First-principles data

| crystal | space group | theory | result |
|---|---|---|---|
| TiNiGa | P63/mmc | r²SCAN | average QTAIM charge of Ti 1.28 e; average QTAIM charge of Ni -0.85 e; average QTAIM charge of Ga -0.43 e |
| LaRhIrGa2 | I-4m2 | r²SCAN | average QTAIM charge of La 1.62 e; average QTAIM charge of Rh -0.73 e; average QTAIM charge of Ir -1.17 e; average QTAIM charge of Ga 0.14 e |
| Ca2RhN2 | I4/mmm | r²SCAN | average QTAIM charge of Ca 1.46 e; average QTAIM charge of Rh 0.04 e; average QTAIM charge of N -1.48 e |
| HfTi2IrAu2Al3 | Amm2 | r²SCAN | average QTAIM charge of Hf 1.74 e; average QTAIM charge of Ti 1.50 e; average QTAIM charge of Ir -4.25 e; average QTAIM charge of Au -2.93 e; average QTAIM charge of Al 1.79 e |
| Y6RuSn2 | P-62m | r²SCAN | average QTAIM charge of Y 1.38 e; average QTAIM charge of Ru -3.52 e; average QTAIM charge of Sn -2.38 e |
| KCrGeS3 | P2_1/m | r²SCAN | average QTAIM charge of K 0.83 e; average QTAIM charge of Cr 1.42 e; average QTAIM charge of Ge 0.75 e; average QTAIM charge of S -1.00 e |
| TlCr2V3S8 | Cm | r²SCAN | average QTAIM charge of Tl 0.71 e; average QTAIM charge of Cr 1.38 e; average QTAIM charge of V 1.51 e; average QTAIM charge of S -1.00 e |
| AuSnAsTe3 | P2_1/m | r2SCAN+rVV10 | average QTAIM charge of Au -0.29 e; average QTAIM charge of Sn 0.71 e; average QTAIM charge of As 0.20 e; average QTAIM charge of Te -0.21 e |
| Tl2Cu2TiTe4 | C222 | r2SCAN+rVV10 | average QTAIM charge of Tl 0.52 e; average QTAIM charge of Cu 0.13 e; average QTAIM charge of Ti 1.44 e; average QTAIM charge of Te -0.69 e |
| AgIO2F2 | Cmcm | r2SCAN+rVV10 | average QTAIM charge of Ag 0.82 e; average QTAIM charge of I 2.82 e; average QTAIM charge of O -1.11 e; average QTAIM charge of F -0.71 e |
| Ba2Zn2Ga2Cr7Sn2O22 | P-3m1 | r2SCAN+U | average QTAIM charge of Ba 1.63 e; average QTAIM charge of Zn 1.35 e; average QTAIM charge of Ga 1.90 e; average QTAIM charge of Cr 1.89 e; average QTAIM charge of Sn 2.58 e; average QTAIM charge of O -1.28 e |
| Cs2PaBr5Cl | I4mm | r2SCAN+rVV10 | average QTAIM charge of Cs 0.87 e; average QTAIM charge of Pa 2.32 e; average QTAIM charge of Br -0.67 e; average QTAIM charge of Cl -0.70 e |
| Ba6Sr3Ir | Cmcm | r²SCAN | average QTAIM charge of Ba 0.51 e; average QTAIM charge of Sr -0.24 e; average QTAIM charge of Ir -2.31 e |
| ScNiRhGa | F-43m | r²SCAN | average QTAIM charge of Sc 1.54 e; average QTAIM charge of Ni -0.50 e; average QTAIM charge of Rh -1.17 e; average QTAIM charge of Ga 0.13 e |
| EuY2Se4 | Pnma | r2SCAN+rVV10 | average QTAIM charge of Eu 1.49 e; average QTAIM charge of Y 1.96 e; average QTAIM charge of Se -1.35 e |
| RbAg3TeSe | C2/m | r2SCAN+rVV10 | average QTAIM charge of Rb 0.79 e; average QTAIM charge of Ag 0.17 e; average QTAIM charge of Te -0.54 e; average QTAIM charge of Se -0.76 e |
| Na2MnGeO4 | Pc | r2SCAN+U | average QTAIM charge of Na 0.87 e; average QTAIM charge of Mn 1.47 e; average QTAIM charge of Ge 2.41 e; average QTAIM charge of O -1.41 e |
| NbSb | Cmcm | r²SCAN | average QTAIM charge of Nb 0.76 e; average QTAIM charge of Sb -0.76 e |
| Zr2Ni3Ir3 | Pmmm | r²SCAN | average QTAIM charge of Zr 1.75 e; average QTAIM charge of Ni -0.19 e; average QTAIM charge of Ir -0.98 e |
| C10H10N4O | P-1 | r2SCAN+rVV10 | average QTAIM charge of C 0.26 e; average QTAIM charge of H 0.19 e; average QTAIM charge of O -1.25 e; average QTAIM charge of N -0.81 e |
| Ca2NiCu3Ge4 | P-4m2 | r²SCAN | average QTAIM charge of Ca 1.41 e; average QTAIM charge of Ni -0.30 e; average QTAIM charge of Cu -0.30 e; average QTAIM charge of Ge -0.41 e |
| rock-salt LiCl | Fm-3m | r²SCAN | average QTAIM charge of Li 0.91 e; average QTAIM charge of Cl -0.91 e |
| Mg3Ni4In2 | P-3m1 | r²SCAN | average QTAIM charge of Mg 1.56 e; average QTAIM charge of Ni -1.03 e; average QTAIM charge of In -0.27 e |
| BaAg3In4 | P4/mmm | r²SCAN | average QTAIM charge of Ba 1.29 e; average QTAIM charge of Ag -0.63 e; average QTAIM charge of In 0.15 e |